Calculated properties

With r²SCAN, we obtain for Ir4 Pt1 Sc5 (space group P4/mmm) an energy width ΔE of the hyperbolic window of 0.00 eV and an average interband ε₂ between 800 and 2500 nm of 47.

With MS1, we obtain for Nb3 O6 Zr1 (space group R-3) a directionally averaged hole effective mass (harmonic mean) of 2.441 m_0.

Calculations on the (010) laurionite-type BaHOCl surface (thickness t = 4.8 Å) with HSE12 yield a calculated E_gap of 6.2 eV.

With r²SCAN+SOC, we obtain for Pb substituting for Ga in Ga1 Hf5 (space group Cmmm) (1 out of 6) (remark: doubtful: it includes the strain energy of another functional's geometry) an energy of substitution of 0.7 eV.

With r²SCAN, we obtain for Cu4 Ga1 Pd1 (space group P-3m1) an average interband ε₂ between 800 and 2500 nm of 24.

Calculations on Ag1 Au2 Mg1 Zn2 (space group P-3m1) with r²SCAN yield a volume of 16 A^3/atom.

In the lab, FeVO3 (phase not stated) shows a saturation moment per atom of 0.03 μB (4.2 K, at 11 kG, weak net moment, vibrating coil magnetometer). Calculations on FeVO3 (space group R-3) with r²SCAN+U yield a largest site-resolved magnetic moment of 3.87 μ_B, a net magnetization of 0.69 T and a FM stabilisation energy against the most favourable competing order of -182 meV per magnetic atom.

With r²SCAN with HSE06 band edges, we obtain for La substituting for Zn in B4 ZnO (remark: further charges may be stable) a (+/0) charge transition level below the CBM of 0.03 eV.

Calculations on As2 Ce1 Ho1 O2 Zn2 (space group P4mm) with r²SCAN (remark: 4f levels left out) yield a calculated density of 7.25 g/cc and a total magnetic moment without the Ho 4f contribution of 1 μB per formula unit.

Experimentally, Mg2 O4 Si1 (forsterite, Pnma) has a band gap of 8.4 eV (single crystal). Calculations on Mg2 O4 Si1 (space group Imma) with HSE yield a calculated E_gap of 6.3 eV.

With r²SCAN, we obtain for Co2 Gd2 Hg1 (space group Cmmm) a real dielectric function ε1(633 nm) of 0.59 and an imaginary part of the dielectric constant at a wavelength of 633 nm of 18.

With r²SCAN, we obtain for Ir1 Nb4 Rh5 (space group P-1) a mean Bader charge on niobium atoms of 1.23 e, a mean Bader charge on rhodium atoms of -0.76 e and a mean Bader charge on iridium atoms of -1.13 e.

Calculations on Ir1 Nb3 (space group Pm-3n) (calculated at 300 K) with r²SCAN yield a cutoff frequency for 50% of the phonon heat transport of 103 cm-1 and a cutoff frequency for 90% of the phonon heat transport of 200 cm-1.

Calculations on orthorhombic Gd3NbO7(100) on rhombohedral CaCN2(01-12) with r²SCAN+rVV10 yield a work of interfacial separation of 1.14 J/m², a shortest distance across the interface of 2.18 angstrom and an interfacial dipole energy of -0.59 eV.

Calculations on BaCaAu2P2 (space group P-3m1) with r²SCAN yield a B/G ratio of 1.79, a longitudinal elastic wave velocity (vl) of 4.03 km s⁻¹, a S-wave velocity VS of 2.28 km s⁻¹, an average sound velocity of 2.54 km s⁻¹, a Debye temperature of 265 K and a κ_min of 0.59 W m⁻¹ K⁻¹.

Calculations on the complex formed by an O vacancy and an O vacancy in sinoite (Si2N2O) with HSE yield a net magnetic moment of the defect with charge +2 of 0 μ_B, a net magnetic moment of the defect with charge 0 of 0 μ_B, a net magnetic moment of the defect with charge -1 of 1 μ_B and a net magnetic moment of the defect with charge -2 of 0 μ_B.